Hf5ThN6 (C2/m, No. 12) / r²SCAN / volume of the unit cell (Z = 2) 300.2 Å³ / volume per atom 12.51 Å³
Fe2Ti3Zr6Hf3Se4 (P31m, No. 157) / GGA-PBEsol / unit-cell volume 320.5 Å³ / number of formula units Z 1
CaRuIrSi2 (I-4m2) / LDA / unit cell volume (Z = 2) 162.7 Å³
MnS (R-3m) / CHGNet 0.3.0 (machine-learned potential) / conventional cell volume (hexagonal axes) 102.3 Å³ / number of formula units Z 3